{"formula": "Hg4Sc3Hf6N8", "sg": "P-3m1", "xc": "r2SCAN", "volume [A^3/atom]": 14.3}
{"formula": "Hg2Cd2ZnSe5", "sg": "I-4m2", "xc": "r2SCAN+rVV10", "volume [A^3/atom]": 27.3}